Within PET-OMAD-S (machine-learned potential), B2 YZn is found to have a cell volume V (2 atoms) of 43.65 Å³.
Cu2CoSnS4 [Fmm2] was studied in MACE-MPA-0 (machine-learned potential), where its cell volume V (Z = 4) equals 623.9 Å³ and its volume per atom equals 19.50 Å³.
SnTe4Zn3 [#121] was studied in DFT (LDA), where its cell volume V equals 483.8 Å³ and its number of atoms in the cell equals 16.
LiScSe2 [#156] was studied in DFT-PBEsol, where its cell volume V equals 87.51 Å³ and its number of formula units Z equals 1.